With LDA, we obtain for VW$_2$N$_3$ (space group P-62c) a unit cell volume (12 atoms) of 111.7 Å³.
Calculations on Sc4Au3Sn (space group R-3m) with r²SCAN yield a unit cell volume (hexagonal axes, 24 atoms) of 489.6 Å³.